Calculated properties

monoclinic Ga4N2PAs [Pm] by DFT-HSE06 (remark: without LO-TO splitting) → highest zone-center phonon frequency 590 cm⁻¹
L12 TiPt3 [Pm-3m], at 12 GPa by HISS+SOC (remark: without LO-TO splitting) → highest zone-center phonon frequency 201 cm⁻¹